hexagonal Sn3Pd2RhY3 (No. 189) by PET-OMat-S (machine-learned potential) -> volume of the unit cell (9 atoms) 195.1 Å³, volume per atom 21.68 Å³